1. IrGe4(10-11)/NiAl(110) junction: r²SCAN+rVV10 ideal work of separation 2.14 J/m^2, shortest film–substrate distance 2.30 Å, interfacial contact potential -0.28 eV
2. InSb(100)/monoclinic HfO2(11-1) junction: r²SCAN+rVV10 ideal work of separation 0.54 J/m^2, shortest film–substrate distance 2.26 Å, interfacial dipole shift 0.49 eV
3. FeCo(110)/CoAl(110) junction: r²SCAN+rVV10 ideal work of separation 5.80 J/m^2, shortest film–substrate distance 2.42 Å, interfacial contact potential 0.0119 eV
4. W(110)–TaN-ended ε-Fe2N-structured Ta2N(11−21) interface: r²SCAN+rVV10 ideal work of separation 4.86 J/m^2, work of adhesion (capped at twice the metal surface energy) 4.86 J/m^2, Young's contact angle 75.9 degrees, interface distance d_int 2.28 Å
5. Sn(110)/V2O5(001) junction: r²SCAN+rVV10 (remark: this method failed a lab check: work of separation) ideal work of separation 1.01 J/m^2
6. Ca2GeO4(010)/Si(100) junction, fit 2: r²SCAN+rVV10 ideal work of separation 1.75 J/m^2, shortest film–substrate distance 1.68 Å, interfacial dipole shift -2.30 eV
7. Si3Ge(112) [diamond structure (110)]/Sb2Te3(0001) junction: r²SCAN+rVV10 ideal work of separation 0.609 J/m^2, shortest film–substrate distance 2.56 Å, interfacial dipole shift 0.329 eV
8. Fm-3m K2Pt(111) on R-3m Bi2Te3(0001): r²SCAN+rVV10 ideal work of separation 0.289 J/m^2, shortest film–substrate distance 3.36 Å
9. CaSb2O6(11-20)/TcP3(100) junction: r²SCAN+rVV10 ideal work of separation 2.94 J/m^2, shortest film–substrate distance 1.57 Å, interfacial dipole shift 0.19 eV
10. MgAl2O4(110)/BaO(100) junction, fit 2: r²SCAN+rVV10 ideal work of separation 1.13 J/m^2, shortest film–substrate distance 1.80 Å, interfacial dipole shift 2.14 eV
11. Ag(001)–W5Si3-structured W5Si3(101) interface: r²SCAN+rVV10 ideal work of separation 2.44 J/m^2, work of adhesion (capped at twice the metal surface energy) 2.44 J/m^2, Young's contact angle 27 degrees, interface distance d_int 2.02 Å
12. PtSi(101)/BiF3(101) junction: r²SCAN+rVV10 (remark: this method failed a lab check: work of separation) ideal work of separation 0.72 J/m^2